Simulation summary

tetragonal TiNbPt6 [P4/mmm, #123] / r2SCAN / formation energy -0.74 eV/atom
Cs2KCuF6 [Fm-3m], at 300 K / r2SCAN / lattice thermal conductivity 1.4 W/(m K) / isotopically pure lattice thermal conductivity 1.4 W/(m K) / lattice thermal conductivity in 100 nm grains 1.2 W/(m K) / lattice thermal diffusivity 0.69 mm²/s / isochoric heat capacity 2.07 MJ/(m³ K) / heat capacity weighted anharmonic linewidth percent of frequency 5.0
tetragonal Sc2TaNbGe2 [P-4m2, #115] / r²SCAN+SOC / density of states within about 0.2 eV of the Fermi level 0.917 states/eV per atom
monoclinic Cd2ZnTe3 [Cc, #9] / AMSET without the carriers' screening of phonons (r²SCAN's bands fitted to HSE06's, with spin-orbit coupling) / share of polar phonons in the pure crystal's scattering of holes at 600 K 93 % / ratio of the best axis's peak power factor with holes at 600 K by AMSET to the worst axis's at that doping 1.0 / peak power factor with holes at 600 K by AMSET along the best axis 12.7 μW/(cm K²) / conductivity with 10¹⁹ holes per cm³ at 600 K by AMSET 38 S/cm / mobility with 10¹⁹ holes per cm³ at 600 K by AMSET 24 cm²/(V s)